First-principles data

Calculations on monoclinic Ca2TaVO6 (P2_1/c) with r2SCAN+U yield an average Bader volume of Ca of 11.4 Å³, an average Bader volume of Ta of 8.8 Å³, an average Bader volume of V of 7.8 Å³ and an average Bader volume of O of 12.9 Å³.

Calculations on rhombohedral Zr2NbMoC4 (R3m) with r²SCAN yield an average Bader volume of Zr of 11.1 Å³, an average Bader volume of Nb of 11.0 Å³, an average Bader volume of Mo of 11.6 Å³ and an average Bader volume of C of 12.5 Å³.